hexagonal VO (vanadium(II) oxide) (space group P-62m)
functional: PBEsol+DMFT
maximum dynamically screened moment of a d shell in the paramagnetic state: 1.440 μ_B
maximum instantaneous local moment of a d shell: 2.224 μ_B
effective mass enhancement: 2.509

triclinic Br6 Cs1 Mn1 Se1 (space group P1)
functional: r2SCAN+U+rVV10
E_above_hull: 111 meV per atom
density: 4.10 g/cc

hexagonal As1 C2 In1 V4 (space group P-6m2)
functional: HSE06 hybrid DFT
near-Fermi-level density of states (DOS, window half-width ≈ 0.2 eV): 0.445 states/eV per atom
G_VRH: 122.0 GPa
E_Hill: 302.2 GPa
elastic stiffness c11: 329.7 GPa
elastic stiffness c12: 91.04 GPa
elastic stiffness c13: 142.0 GPa

half-Heusler MnNiSb
functional: vdW-DF3-opt2
magnetic moment per atom: 1.33 μB per atom
measured: saturation moment per atom = 1.31 μB (cubic, low temperature)